DFT results

Calculations on 4H-RuBaO3 (space group P63/mmc) with r²SCAN yield a net magnetic moment of 0.00 μB per formula unit.
Calculations on PdMn2Sc3Ge3 (space group Amm2) with HSE06 (remark: not the ground state) yield a net magnetic moment of 8.01 μB per formula unit.